Calculated properties

At the DFT-r2SCAN level, perovskite BaHfS<sub>3</sub> shows an RMS atomic displacement (Ba, a axis, 298 K) of 0.121 Å, an RMS atomic displacement (Ba, b axis, 298 K) of 0.111 Å, a square root of the c-axis mean-square displacement (MSD) of Ba at 298 K of 0.122 Å, an RMS atomic displacement (Hf, a axis, 298 K) of 0.082 Å, an RMS atomic displacement (Hf, b axis, 298 K) of 0.084 Å and a square root of the c-axis mean-square displacement (MSD) of Hf at 298 K of 0.084 Å.
At the r2SCAN+rVV10 level, Tl<sub>2</sub>MnGeTe<sub>4</sub> (No. 121) shows a square root of the c-axis mean-square displacement (MSD) of Te at 298 K of 0.135 Å and a square root of the mean-square displacement (MSD) of Te along an axis normal to c at 298 K of 0.135 Å.
At the DFT-r2SCAN level, Sr3MgGe2O8 (C2/c) shows an RMS atomic displacement (Ge, a axis, 298 K) of 0.071 Å, an RMS atomic displacement (Ge, b axis, 298 K) of 0.067 Å, a square root of the c-axis mean-square displacement (MSD) of Ge at 298 K of 0.065 Å, an RMS atomic displacement (O, a axis, 298 K) of 0.122 Å, an RMS atomic displacement (O, b axis, 298 K) of 0.105 Å and a square root of the c-axis mean-square displacement (MSD) of O at 298 K of 0.099 Å.
According to DFT-r2SCAN, Li4NH (I41/a) has a square root of the c-axis mean-square displacement (MSD) of Li at 298 K of 0.123 Å, a square root of the mean-square displacement (MSD) of Li along an axis normal to c at 298 K of 0.137 Å, a square root of the c-axis mean-square displacement (MSD) of N at 298 K of 0.083 Å, a square root of the mean-square displacement (MSD) of N along an axis normal to c at 298 K of 0.106 Å, a square root of the c-axis mean-square displacement (MSD) of H at 298 K of 0.191 Å and a square root of the mean-square displacement (MSD) of H along an axis normal to c at 298 K of 0.166 Å.
According to r2SCAN+U, BiNiO<sub>3</sub> (No. 146) has a square root of the c-axis mean-square displacement (MSD) of Bi at 298 K of 0.073 Å, a square root of the mean-square displacement (MSD) of Bi along an axis normal to c at 298 K of 0.068 Å, a square root of the c-axis mean-square displacement (MSD) of Ni at 298 K of 0.076 Å, a square root of the mean-square displacement (MSD) of Ni along an axis normal to c at 298 K of 0.069 Å, a square root of the c-axis mean-square displacement (MSD) of O at 298 K of 0.090 Å and a square root of the mean-square displacement (MSD) of O along an axis normal to c at 298 K of 0.082 Å.
According to r2SCAN+U, SrMnO<sub>4</sub> (No. 14) has an RMS atomic displacement (Sr, a axis, 298 K) of 0.103 Å, an RMS atomic displacement (Sr, b axis, 298 K) of 0.097 Å, a square root of the c-axis mean-square displacement (MSD) of Sr at 298 K of 0.098 Å, an RMS atomic displacement (Mn, a axis, 298 K) of 0.087 Å, an RMS atomic displacement (Mn, b axis, 298 K) of 0.088 Å and a square root of the c-axis mean-square displacement (MSD) of Mn at 298 K of 0.088 Å.
At the DFT-r2SCAN level, HgBeS<sub>2</sub> (No. 122) shows a square root of the c-axis mean-square displacement (MSD) of Hg at 298 K of 0.151 Å, a square root of the mean-square displacement (MSD) of Hg along an axis normal to c at 298 K of 0.124 Å, a square root of the c-axis mean-square displacement (MSD) of Be at 298 K of 0.099 Å, a square root of the mean-square displacement (MSD) of Be along an axis normal to c at 298 K of 0.098 Å, a square root of the c-axis mean-square displacement (MSD) of S at 298 K of 0.095 Å and a square root of the mean-square displacement (MSD) of S along an axis normal to c at 298 K of 0.089 Å.
According to DFT-r2SCAN, LiHoO<sub>2</sub> (No. 14) has an RMS atomic displacement (Li, a axis, 298 K) of 0.149 Å, an RMS atomic displacement (Li, b axis, 298 K) of 0.102 Å, a square root of the c-axis mean-square displacement (MSD) of Li at 298 K of 0.171 Å, an RMS atomic displacement (Ho, a axis, 298 K) of 0.066 Å, an RMS atomic displacement (Ho, b axis, 298 K) of 0.065 Å and a square root of the c-axis mean-square displacement (MSD) of Ho at 298 K of 0.066 Å.
According to DFT-r2SCAN, Ba<sub>2</sub>In<sub>2</sub>O<sub>5</sub> (No. 25) has an RMS atomic displacement (O, a axis, 298 K) of 0.097 Å, an RMS atomic displacement (O, b axis, 298 K) of 0.096 Å and a square root of the c-axis mean-square displacement (MSD) of O at 298 K of 0.119 Å.
According to DFT-r2SCAN, BaPt(AsO<sub>4</sub>)<sub>2</sub> (No. 147) has a square root of the c-axis mean-square displacement (MSD) of O at 298 K of 0.117 Å and a square root of the mean-square displacement (MSD) of O along an axis normal to c at 298 K of 0.097 Å.
At the r2SCAN+rVV10 level, K3VS4 (Pnma) shows an RMS atomic displacement (K, a axis, 298 K) of 0.154 Å, an RMS atomic displacement (K, b axis, 298 K) of 0.186 Å, a square root of the c-axis mean-square displacement (MSD) of K at 298 K of 0.156 Å, an RMS atomic displacement (V, a axis, 298 K) of 0.110 Å, an RMS atomic displacement (V, b axis, 298 K) of 0.129 Å and a square root of the c-axis mean-square displacement (MSD) of V at 298 K of 0.112 Å.
At the DFT-r2SCAN level, NbO(PO4) (Pna21) shows an RMS atomic displacement (O, a axis, 298 K) of 0.119 Å, an RMS atomic displacement (O, b axis, 298 K) of 0.118 Å and a square root of the c-axis mean-square displacement (MSD) of O at 298 K of 0.118 Å.
According to r2SCAN+U, BaFeF<sub>4</sub> (No. 36) has an RMS atomic displacement (F, a axis, 298 K) of 0.122 Å, an RMS atomic displacement (F, b axis, 298 K) of 0.146 Å and a square root of the c-axis mean-square displacement (MSD) of F at 298 K of 0.139 Å.
At the DFT-r2SCAN level, ZrCoP (No. 62) shows an RMS atomic displacement (Zr, a axis, 298 K) of 0.054 Å, an RMS atomic displacement (Zr, b axis, 298 K) of 0.058 Å, a square root of the c-axis mean-square displacement (MSD) of Zr at 298 K of 0.054 Å, an RMS atomic displacement (Co, a axis, 298 K) of 0.063 Å, an RMS atomic displacement (Co, b axis, 298 K) of 0.061 Å and a square root of the c-axis mean-square displacement (MSD) of Co at 298 K of 0.067 Å.
According to DFT-r2SCAN, Zr<sub>5</sub>Sn<sub>4</sub> (No. 193) has a square root of the c-axis mean-square displacement (MSD) of Zr at 298 K of 0.073 Å, a square root of the mean-square displacement (MSD) of Zr along an axis normal to c at 298 K of 0.074 Å, a square root of the c-axis mean-square displacement (MSD) of Sn at 298 K of 0.077 Å and a square root of the mean-square displacement (MSD) of Sn along an axis normal to c at 298 K of 0.072 Å.
According to DFT-r2SCAN, Li<sub>2</sub>B<sub>3</sub>O<sub>4</sub>F<sub>3</sub> (No. 19) has an RMS atomic displacement (Li, a axis, 298 K) of 0.142 Å, an RMS atomic displacement (Li, b axis, 298 K) of 0.141 Å, a square root of the c-axis mean-square displacement (MSD) of Li at 298 K of 0.121 Å, an RMS atomic displacement (B, a axis, 298 K) of 0.128 Å, an RMS atomic displacement (B, b axis, 298 K) of 0.089 Å and a square root of the c-axis mean-square displacement (MSD) of B at 298 K of 0.095 Å.
According to DFT-r2SCAN, Eu<sub>3</sub>(BO<sub>3</sub>)<sub>2</sub> (No. 15) has an RMS atomic displacement (Eu, a axis, 298 K) of 0.088 Å, an RMS atomic displacement (Eu, b axis, 298 K) of 0.079 Å, a square root of the c-axis mean-square displacement (MSD) of Eu at 298 K of 0.090 Å, an RMS atomic displacement (B, a axis, 298 K) of 0.088 Å, an RMS atomic displacement (B, b axis, 298 K) of 0.076 Å and a square root of the c-axis mean-square displacement (MSD) of B at 298 K of 0.093 Å.
At the DFT-r2SCAN level, Ag<sub>2</sub>GaAlO<sub>4</sub> (No. 82) shows a square root of the c-axis mean-square displacement (MSD) of Ag at 298 K of 0.186 Å, a square root of the mean-square displacement (MSD) of Ag along an axis normal to c at 298 K of 0.126 Å, a square root of the c-axis mean-square displacement (MSD) of Ga at 298 K of 0.094 Å, a square root of the mean-square displacement (MSD) of Ga along an axis normal to c at 298 K of 0.087 Å, a square root of the c-axis mean-square displacement (MSD) of Al at 298 K of 0.091 Å and a square root of the mean-square displacement (MSD) of Al along an axis normal to c at 298 K of 0.085 Å.
At the DFT-r2SCAN level, Ba<sub>7</sub>Ti(BO<sub>3</sub>)<sub>6</sub> (No. 148) shows a square root of the c-axis mean-square displacement (MSD) of O at 298 K of 0.102 Å and a square root of the mean-square displacement (MSD) of O along an axis normal to c at 298 K of 0.110 Å.
According to DFT-r2SCAN, SrCuF<sub>4</sub> (No. 140) has a square root of the c-axis mean-square displacement (MSD) of Sr at 298 K of 0.094 Å, a square root of the mean-square displacement (MSD) of Sr along an axis normal to c at 298 K of 0.088 Å, a square root of the c-axis mean-square displacement (MSD) of Cu at 298 K of 0.084 Å, a square root of the mean-square displacement (MSD) of Cu along an axis normal to c at 298 K of 0.101 Å, a square root of the c-axis mean-square displacement (MSD) of F at 298 K of 0.129 Å and a square root of the mean-square displacement (MSD) of F along an axis normal to c at 298 K of 0.125 Å.
According to DFT-r2SCAN, AgInSnS<sub>4</sub> (No. 74) has an RMS atomic displacement (Sn, a axis, 298 K) of 0.090 Å, an RMS atomic displacement (Sn, b axis, 298 K) of 0.108 Å, a square root of the c-axis mean-square displacement (MSD) of Sn at 298 K of 0.096 Å, an RMS atomic displacement (S, a axis, 298 K) of 0.096 Å, an RMS atomic displacement (S, b axis, 298 K) of 0.101 Å and a square root of the c-axis mean-square displacement (MSD) of S at 298 K of 0.098 Å.
At the r2SCAN+rVV10 level, CuAl2Cl8 (P21/c) shows an RMS atomic displacement (Cl, a axis, 298 K) of 0.190 Å, an RMS atomic displacement (Cl, b axis, 298 K) of 0.191 Å and a square root of the c-axis mean-square displacement (MSD) of Cl at 298 K of 0.177 Å.
According to r2SCAN+U, CeCr(BO<sub>3</sub>)<sub>2</sub> (No. 148) has a square root of the c-axis mean-square displacement (MSD) of O at 298 K of 0.101 Å and a square root of the mean-square displacement (MSD) of O along an axis normal to c at 298 K of 0.081 Å.
According to DFT-r2SCAN, SrTm2O4 (Pnma) has an RMS atomic displacement (Sr, a axis, 298 K) of 0.076 Å, an RMS atomic displacement (Sr, b axis, 298 K) of 0.073 Å, a square root of the c-axis mean-square displacement (MSD) of Sr at 298 K of 0.078 Å, an RMS atomic displacement (Tm, a axis, 298 K) of 0.065 Å, an RMS atomic displacement (Tm, b axis, 298 K) of 0.057 Å and a square root of the c-axis mean-square displacement (MSD) of Tm at 298 K of 0.062 Å.
At the r2SCAN+rVV10 level, ZnCl<sub>2</sub> (No. 33) shows an RMS atomic displacement (Zn, a axis, 298 K) of 0.153 Å, an RMS atomic displacement (Zn, b axis, 298 K) of 0.159 Å, a square root of the c-axis mean-square displacement (MSD) of Zn at 298 K of 0.151 Å, an RMS atomic displacement (Cl, a axis, 298 K) of 0.168 Å, an RMS atomic displacement (Cl, b axis, 298 K) of 0.164 Å and a square root of the c-axis mean-square displacement (MSD) of Cl at 298 K of 0.158 Å.
According to r2SCAN+rVV10, MnOSe (Pnma) has an RMS atomic displacement (Se, a axis, 298 K) of 0.083 Å, an RMS atomic displacement (Se, b axis, 298 K) of 0.085 Å and a square root of the c-axis mean-square displacement (MSD) of Se at 298 K of 0.105 Å.
At the r2SCAN+U level, NiPO4 (Pnma) shows an RMS atomic displacement (Ni, a axis, 298 K) of 0.066 Å, an RMS atomic displacement (Ni, b axis, 298 K) of 0.066 Å, a square root of the c-axis mean-square displacement (MSD) of Ni at 298 K of 0.068 Å, an RMS atomic displacement (P, a axis, 298 K) of 0.062 Å, an RMS atomic displacement (P, b axis, 298 K) of 0.066 Å and a square root of the c-axis mean-square displacement (MSD) of P at 298 K of 0.068 Å.
At the DFT-r2SCAN level, YBO3 (P-1) shows an RMS atomic displacement (O, a axis, 298 K) of 0.085 Å, an RMS atomic displacement (O, b axis, 298 K) of 0.082 Å and a square root of the c-axis mean-square displacement (MSD) of O at 298 K of 0.083 Å.
According to DFT-r2SCAN, RuSbO4 (No. 14) has an RMS atomic displacement (Ru, a axis, 298 K) of 0.048 Å, an RMS atomic displacement (Ru, b axis, 298 K) of 0.051 Å, a square root of the c-axis mean-square displacement (MSD) of Ru at 298 K of 0.049 Å, an RMS atomic displacement (Sb, a axis, 298 K) of 0.050 Å, an RMS atomic displacement (Sb, b axis, 298 K) of 0.051 Å and a square root of the c-axis mean-square displacement (MSD) of Sb at 298 K of 0.049 Å.
According to DFT-r2SCAN, CaRh3B2 (P6/mmm) has a square root of the c-axis mean-square displacement (MSD) of Ca at 298 K of 0.071 Å, a square root of the mean-square displacement (MSD) of Ca along an axis normal to c at 298 K of 0.102 Å, a square root of the c-axis mean-square displacement (MSD) of Rh at 298 K of 0.062 Å, a square root of the mean-square displacement (MSD) of Rh along an axis normal to c at 298 K of 0.060 Å, a square root of the c-axis mean-square displacement (MSD) of B at 298 K of 0.066 Å and a square root of the mean-square displacement (MSD) of B along an axis normal to c at 298 K of 0.077 Å.
According to r2SCAN+U, YMnGaO5 (Pbam) has an RMS atomic displacement (Ga, a axis, 298 K) of 0.059 Å, an RMS atomic displacement (Ga, b axis, 298 K) of 0.058 Å, a square root of the c-axis mean-square displacement (MSD) of Ga at 298 K of 0.056 Å, an RMS atomic displacement (O, a axis, 298 K) of 0.075 Å, an RMS atomic displacement (O, b axis, 298 K) of 0.071 Å and a square root of the c-axis mean-square displacement (MSD) of O at 298 K of 0.064 Å.
According to r2SCAN+rVV10, CaMg5Sb4 (P-3m1) has a square root of the c-axis mean-square displacement (MSD) of Ca at 298 K of 0.108 Å, a square root of the mean-square displacement (MSD) of Ca along an axis normal to c at 298 K of 0.115 Å, a square root of the c-axis mean-square displacement (MSD) of Mg at 298 K of 0.125 Å, a square root of the mean-square displacement (MSD) of Mg along an axis normal to c at 298 K of 0.126 Å, a square root of the c-axis mean-square displacement (MSD) of Sb at 298 K of 0.102 Å and a square root of the mean-square displacement (MSD) of Sb along an axis normal to c at 298 K of 0.108 Å.